Computed values

According to HSE, As substituting for Te (3-fold site) in In2Te3 (Cm) (1 in 21) (remark: doubtful: it includes the strain energy of another functional's geometry) has an energy of substitution of 1.04 eV.
At the r2SCAN+U+rVV10 level, CrSiF6·4H2O (P21/c, monoclinic) shows a Cr a-axis RMS displacement at 298 K of 0.127 Å, a u_rms(Cr) along b at 298 K of 0.106 Å, a r.m.s. amplitude of thermal vibration of Cr along the c-axis at T = 298 K of 0.117 Å, a H a-axis RMS displacement at 298 K of 0.214 Å, a u_rms(H) along b at 298 K of 0.176 Å and a r.m.s. amplitude of thermal vibration of H along the c-axis at T = 298 K of 0.189 Å.
According to r2SCAN with HSE06 band edges, a-Al2O3 covered by largely disordered Hf3Ba (remark: a learned potential made the glass; doubtful) has a p-type SBH of 5.241 eV.
According to r2SCAN+rVV10, Nb3SeTe7W (R3m, rhombohedral) has an enthalpy of formation of -0.46 eV atom⁻¹.
According to r²SCAN, GaTi4Zn5 (C2/m, monoclinic) has a Ga 4p orbital occupancy per atom of 3.0 and a centroid of the occupied Ga 4p PDOS (EF = 0) of -3.08 eV.
According to r2SCAN with HSE06 band edges, the Zr_Sc defect in scandium selenite (P63/m, hexagonal) (at the chemical potential limit most favorable to the defect) has a defect formation energy ΔHD,q (q = +1, EF = EV) of -2.12 eV, a defect formation energy ΔHD,q (q = 0, EF = EV) of 1.98 eV and a defect formation energy ΔHD,q (q = -1, EF = EV) of 5.80 eV.
According to r²SCAN, Mg3RhSr (P21/m, monoclinic) has a volume-normalised absorption cross-section of a small spherical particle in water over 400–700 nm of 25 μm²/μm³ and a volume-normalised absorption cross-section of a small spherical particle in water over 700–1350 nm of 4.7 μm²/μm³.
According to HSE, RaSr2MgSi2O8 (P-3m1) has a calculated minimum direct energy gap of 6.65 eV, a calculated fundamental gap including spin–orbit effects of 6.39 eV and a calculated minimum direct band gap with spin-orbit coupling of 6.64 eV.